DFT results

La₂B₅ (space group C2/c, monoclinic) was studied in r2SCAN meta-GGA, where its mean Bader basin volume (La) equals 24.0 Å³ and its mean Bader basin volume (B) equals 10.5 Å³.
Within r2SCAN meta-GGA, Sr2AgIn5 (space group Cmcm) is found to have a mean Bader basin volume (Sr) of 21.6 Å³, a mean Bader basin volume (Ag) of 33.7 Å³ and a mean Bader basin volume (In) of 30.0 Å³.
Within r2SCAN meta-GGA, Mn₃Cr₉S₁₆ (space group R3m, rhombohedral) is found to have a mean Bader basin volume (Mn) of 13.9 Å³, a mean Bader basin volume (Cr) of 10.2 Å³ and a mean Bader basin volume (S) of 23.9 Å³.
Within r2SCAN meta-GGA, KTlSnF6 (space group P-31c) is found to have a mean Bader basin volume (K) of 21.0 Å³, a mean Bader basin volume (Tl) of 33.5 Å³, a mean Bader basin volume (Sn) of 9.4 Å³ and a mean Bader basin volume (F) of 17.8 Å³.